First-principles data

Compound, Symmetry, Method, Result
Tl2PbW2O8, R-3m, r2SCAN+rVV10, unit-cell volume (hexagonal axes) 675.5 Å³; number of formula units Z 3; volume per atom 17.32 Å³
FeCo3Ni4, "R3m, no. 160", r2SCAN, "volume of the unit cell (hexagonal axes, Z = 3) 258.6 Å³; volume per atom 10.77 Å³"